Calculated properties

formula, symmetry, case, functional, result
orthorhombic HfCuZn2, Cmcm, -, DFT (r2SCAN), interband imaginary permittivity ε″ at 0.5 eV 65; interband imaginary permittivity ε″ at 0.75 eV 34; interband imaginary permittivity ε″ at 1 eV 30; interband imaginary permittivity ε″ at 1.25 eV 26; interband imaginary permittivity ε″ at 1.5 eV 21; interband imaginary permittivity ε″ at 2 eV 13
tetragonal CaLa2Ag2, P4/mbm, -, DFT (r2SCAN), first-neighbor distance r(Ag–Ag) 3.11 angstrom; distance between the nearest lanthanum and silver atoms 3.24 angstrom; distance between the nearest calcium and silver atoms 3.40 angstrom
rhombohedral Li5SrMgBi2Sb, R3m, "temperature: 600, bands: hse06, carriers: holes, doping: 19", phonons at Γ and the response to a field (r2SCAN+rVV10), ε_static as supplied to AMSET 20.1; effective polar-optical-phonon (POP) energy 25 meV
monoclinic Zr4Fe2In5, P2/m, -, DFT (r2SCAN), μ_Fe 1.72 μB